Cr4F11O (C2, No. 5) was studied in r2SCAN+U, where its ΔHf equals -2.89 eV atom⁻¹.

the Zr-Ir-Cu compound Zr4IrCu (Cmmm, No. 65) was studied in r²SCAN, where its ΔHf equals -0.42 eV atom⁻¹.

Within r²SCAN, the yttrium ruthenium rhodium carbide YRuRh2C (P4/mmm, No. 123) is found to have a ΔHf of -0.43 eV atom⁻¹.

Within r2SCAN+U, the lead chromium uranium oxide Pb2CrUO6 (C2/m, No. 12) is found to have a ΔHf of -2.33 eV atom⁻¹.

Within r2SCAN+SOC, the lanthanum tin germanide La3Sn4Ge2 (C2/m, No. 12) is found to have a ΔHf of -0.64 eV atom⁻¹.

FeCoPd (Pnma) was studied in PBEsol, where its ΔHf equals 0.06 eV atom⁻¹.

the sodium nickel germanide Na2Ni3Ge4 (P-3m1, No. 164) was studied in r2SCAN+rVV10, where its ΔHf equals -0.09 eV atom⁻¹.

the Y-Cu-Al compound YCuAl2 (Cmcm, No. 63) was studied in r²SCAN, where its ΔHf equals -0.49 eV atom⁻¹.

Cd3Hg2S2Se4Zn (P1, No. 1) was studied in HSE06, where its ΔHf equals -0.63 eV atom⁻¹.

Within HSE06, LaAgSi (I-4m2) (remark: doubtful: it includes the strain energy of another functional's geometry) is found to have a ΔHf of -0.55 eV atom⁻¹.

Within PBEsol, chalcopyrite GeN2Zn is found to have a ΔHf of -0.33 eV atom⁻¹.

the holmium iron iodide Ho7FeI12 (R-3, No. 148) was studied in r2SCAN+rVV10, where its ΔHf equals -1.35 eV atom⁻¹.

the zirconium ruthenium phosphide Zr2Ru12P7 (P-6, No. 174) was studied in r²SCAN, where its ΔHf equals -0.80 eV atom⁻¹.

Within PBEsol, AgLi2S3SeTa (Cm, No. 8) (Cm ordering, 50% unlike pairs) is found to have a ΔHf of -0.70 eV atom⁻¹.

Cs2CdGe3Se8 (P212121) was studied in RPBE (remark: it relaxed far from the starting structure), where its ΔHf equals -0.64 eV atom⁻¹.

Within r²SCAN, the Hf-Rh-Sn compound HfRhSn (P-62m, No. 189) is found to have a ΔHf of -0.76 eV atom⁻¹.